PBEsol predicts that ErIr2Pt (P4/mmm) (remark: 4f moments left out) has a magnetic moment per formula unit of 0.00 μB.

r²SCAN gives cubic CoPt7 (Fm-3m) a magnetic moment per formula unit of 4.53 μB.

r²SCAN predicts that Mn4PtNi (Cmmm) (remark: doubtful: it relaxed to a cell whose proportions differ from the given one's by over 8%; another spin order may be lower) has a magnetic moment per formula unit of 17.25 μB.

HSE06+D3 predicts that trigonal HgMo2Te4 (P-3m1) has a magnetic moment per formula unit of 0.00 μB.

r²SCAN predicts that Sr6La3Ga2GeV6O27 (P-31m) (remark: the magnetic order is undecided) has a magnetic moment per formula unit of 7.00 μB.

r²SCAN predicts that Fe2MnSi (Fm-3m) has a magnetic moment per formula unit of 0.00 μB.

LDA predicts that tetragonal FeCoNi2 (P4/mmm) has a magnetic moment per formula unit of 5.40 μB.

r²SCAN gives tetragonal UPAs (P4/nmm) (remark: other calculations of this phase find no net moment) a magnetic moment per formula unit of 1.54 μB.

SCAN+rVV10 gives Rb3OsSe4 (I4/mmm) (remark: another spin order may be lower) a magnetic moment per formula unit of 1.35 μB.

optB88-vdW predicts that tetragonal LuCo2 (I41/amd) has a magnetic moment per formula unit of 1.56 μB.

TM predicts that rhombohedral Co3PtAl4 (R3) (remark: another spin order may be lower) has a magnetic moment per formula unit of 1.85 μB.

r²SCAN gives Ca6OsGa2 (Immm) a magnetic moment per formula unit of 1.09 μB.

r²SCAN+rVV10 gives monoclinic KAu2AsP2 (C2/c) a magnetic moment per formula unit of 0.00 μB.

PBEsol predicts that trigonal MoReS2Se2 (P3m1) has a magnetic moment per formula unit of 0.23 μB.

r²SCAN predicts that orthorhombic WOsIr2 (Pmmn) has a magnetic moment per formula unit of 0.00 μB.

r²SCAN gives orthorhombic YNi2Si2 (Pbcm) a magnetic moment per formula unit of 0.00 μB.

r²SCAN gives tetragonal BiAlTeCl4 (I-4) a magnetic moment per formula unit of 0.00 μB.

r²SCAN+rVV10 predicts that orthorhombic thallium(I) bromide (Cmcm) has a magnetic moment per formula unit of 0.00 μB.

r²SCAN predicts that orthorhombic HfW2N4 (Pbcn) has a magnetic moment per formula unit of 0.00 μB.

r²SCAN gives hexagonal Y2MnGa3 (P63/mmc) a magnetic moment per formula unit of 3.40 μB.

r²SCAN predicts that monoclinic Bi3S4Cl (C2/m) has a magnetic moment per formula unit of 0.00 μB.

r²SCAN0 predicts that orthorhombic Ba2GdInSe5 (Cmc21) (remark: in its own antiferromagnetic order) has a magnetic moment per formula unit of 0.00 μB.

LDA (VWN) gives orthorhombic RuCo5Cu2 (Immm) (remark: another spin order may be lower) a magnetic moment per formula unit of 7.83 μB.

PBEsol+SOC gives tetragonal CrCoPt2 (I4/mmm) (remark: not the ground state) a magnetic moment per formula unit of 3.50 μB.

r²SCAN gives tetragonal Ti2As (I4/mmm) a magnetic moment per formula unit of 0.00 μB.

r²SCAN predicts that monoclinic Y2Ru2Zn (C2/c) has a magnetic moment per formula unit of 0.73 μB.

rMS-RPBEl gives rhombohedral ZrTiFeAl3 (R3m) (remark: another spin order may be lower) a magnetic moment per formula unit of 1.27 μB.

r²SCAN gives hexagonal ZrNbB4 (P6/mmm) a magnetic moment per formula unit of 0.00 μB.

r²SCAN+rVV10 gives BaMn2As2 (P-3m1) a magnetic moment per formula unit of 0.00 μB.

HSE06 predicts that monoclinic CdGaPS (Cc) has a magnetic moment per formula unit of 0.00 μB.

r²SCAN predicts that hexagonal V5CAs3 (P63/mcm) has a magnetic moment per formula unit of 0.00 μB.

r²SCAN+U gives monoclinic La2W2O9 (P21/c) a magnetic moment per formula unit of 0.00 μB.